Computed values

## NiFeKAs₂ in I-4m2
r²SCAN results
largest local moment: 2.56 μ_B
μ_0M_s: 0.00 T
magnitude of the spin polarisation of the Fermi-level density of states: 0.0 %
energy by which FM order is favored over the best competing order: -134 meV per magnetic atom